Calculated properties

Q: What does r2SCAN meta-GGA give for the (111) face of Th6Mn23-type Zr6Fe23 (terminated by 3 Fe, with Fe beneath and, on the other side, Fe-terminated, with 3 Fe beneath)?
A: The average surface formation energy is 2.33 J m-2 and the mean tensile surface stress averaged over in-plane directions is 1.5 N/m.

Task: estimate the r2SCAN meta-GGA result for a dilute Bi solute in B20 FeGe [P213] (remark: it replaces Ge; with a chemical potential of 0.0 eV for the replaced atom).
Answer: solution energy E_sol (elemental solute reference) 2.23 eV